Crystal; Space group; Functional; Result
orthorhombic Er3O2F5; Pnma, No. 62; DFT (r2SCAN); "rms displacement at 298 K (F, a) 0.100 Å; rms displacement at 298 K (F, b) 0.107 Å; rms displacement at 298 K (F, c) 0.096 Å"
monoclinic ScVSbO6; C2/c, No. 15; r2SCAN+U; "rms displacement at 298 K (Sb, a) 0.052 Å; rms displacement at 298 K (Sb, b) 0.056 Å; rms displacement at 298 K (Sb, c) 0.065 Å; rms displacement at 298 K (O, a) 0.070 Å; rms displacement at 298 K (O, b) 0.071 Å; rms displacement at 298 K (O, c) 0.074 Å"
trigonal sodium hexachlororhodate(III); P-31c, No. 163; DFT (r2SCAN); "rms displacement at 298 K (Na, c) 0.173 Å; rms displacement at 298 K (Na, perpendicular to c) 0.160 Å; rms displacement at 298 K (Rh, c) 0.129 Å; rms displacement at 298 K (Rh, perpendicular to c) 0.118 Å; rms displacement at 298 K (Cl, c) 0.160 Å; rms displacement at 298 K (Cl, perpendicular to c) 0.158 Å"
monoclinic tricalcium tungstate; P21/c, No. 14; DFT (r2SCAN); "rms displacement at 298 K (O, a) 0.091 Å; rms displacement at 298 K (O, b) 0.088 Å; rms displacement at 298 K (O, c) 0.097 Å"